First-principles data

At the r²SCAN+rVV10 level, C4H3CuI2N2 in P212121 shows a ΔE<sub>hull</sub> of 299 meV/atom, an atomisation energy per atom of 4.47 eV per atom, a calculated density of 3.43 g/cc and a ΔH<sub>f</sub> (incl. SOC) of 0.071 eV per atom. According to DFT-r2SCAN, monoclinic Ta<sub>3</sub>PrO<sub>9</sub> in P2<sub>1</sub>/m (remark: 4f levels left out) has a ΔE<sub>hull</sub> of 0.0 meV/atom, a calculated density of 8.13 g/cc and a ΔH<sub>f</sub> (incl. SOC) of -3.268 eV per atom. At the DFT-r2SCAN level, perovskite NiGdO<sub>3</sub> in Pnma shows a ΔE<sub>hull</sub> of 0.0 meV/atom, an atomisation energy per atom of 5.90 eV per atom and a calculated density of 8.17 g/cc. At the r²SCAN+U+rVV10 level, rhombohedral Co<sub>2</sub>CeRbCl<sub>8</sub> in R-3 shows a ΔE<sub>hull</sub> of 85 meV/atom and a calculated density of 3.18 g/cc. At the DFT-r2SCAN level, triclinic Mo<sub>2</sub>ZnCuO<sub>8</sub> in P1 shows a ΔE<sub>hull</sub> of 16 meV/atom, an atomisation energy per atom of 5.08 eV per atom and a calculated density of 4.34 g/cc. According to DFT-r2SCAN, tetragonal Cs<sub>3</sub>TeF<sub>8</sub> in I-42m has a ΔE<sub>hull</sub> of 39 meV/atom, an atomisation energy per atom of 3.51 eV per atom, a calculated density of 4.70 g/cc and a ΔH<sub>f</sub> (incl. SOC) of -2.560 eV per atom. At the r²SCAN+rVV10 level, orthorhombic Ga<sub>2</sub>Sr<sub>5</sub>As<sub>6</sub> in Pbam shows a ΔE<sub>hull</sub> of 4 meV/atom, an atomisation energy per atom of 3.76 eV per atom and a calculated density of 4.87 g/cc. At the DFT-r2SCAN level, tetragonal ReKF<sub>8</sub> in P4/nmm shows a ΔE<sub>hull</sub> of 0.0 meV/atom, an atomisation energy per atom of 4.01 eV per atom, a calculated density of 4.72 g/cc and a ΔH<sub>f</sub> (incl. SOC) of -2.463 eV per atom. According to DFT-r2SCAN, orthorhombic HfPbF<sub>6</sub> in Cmme has a ΔE<sub>hull</sub> of 0.0 meV/atom, an atomisation energy per atom of 5.35 eV per atom, a calculated density of 7.42 g/cc and a ΔH<sub>f</sub> (incl. SOC) of -3.492 eV per atom. According to DFT-r2SCAN, NaTlTcF₆ in P3̄1c has a ΔE<sub>hull</sub> of 25 meV/atom, an atomisation energy per atom of 4.17 eV per atom, a calculated density of 4.45 g/cc and a ΔH<sub>f</sub> (incl. SOC) of -2.517 eV per atom. At the DFT-r2SCAN level, AlNb3(AsO4)6 in R3 shows a ΔE<sub>hull</sub> of 0.0 meV/atom, an atomisation energy per atom of 5.13 eV per atom and a calculated density of 3.72 g/cc. According to DFT-r2SCAN, Li4CrWPo2O12 in P1 has a ΔE<sub>hull</sub> of 110 meV/atom, an atomisation energy per atom of 4.62 eV per atom, a calculated density of 6.26 g/cc and a ΔH<sub>f</sub> (incl. SOC) of -1.751 eV per atom. At the r²SCAN+rVV10 level, monoclinic SnGeTe<sub>3</sub> in P2<sub>1</sub>/c shows a ΔE<sub>hull</sub> of 47 meV/atom, an atomisation energy per atom of 3.12 eV per atom, a calculated density of 5.70 g/cc and a ΔH<sub>f</sub> (incl. SOC) of -0.107 eV per atom. According to DFT-r2SCAN, monoclinic Np<sub>2</sub>Ag<sub>3</sub>LiS<sub>6</sub> in C2/m has a ΔE<sub>hull</sub> of 42 meV/atom, an atomisation energy per atom of 4.19 eV per atom, a calculated density of 6.60 g/cc and a ΔH<sub>f</sub> (incl. SOC) of -1.100 eV per atom. At the r²SCAN+rVV10 level, monoclinic GaNa<sub>2</sub>RbI<sub>4</sub> in P2/m shows a ΔE<sub>hull</sub> of 79 meV/atom, an atomisation energy per atom of 2.70 eV per atom, a calculated density of 3.96 g/cc and a ΔH<sub>f</sub> (incl. SOC) of -1.189 eV per atom. According to r²SCAN+rVV10, monoclinic ordered AgAlTe<sub>1.5</sub>Se<sub>0.5</sub> in C2 has a ΔE<sub>hull</sub> of 15 meV/atom, an atomisation energy per atom of 3.47 eV per atom, a calculated density of 5.30 g/cc and a ΔH<sub>f</sub> (incl. SOC) of -0.459 eV per atom.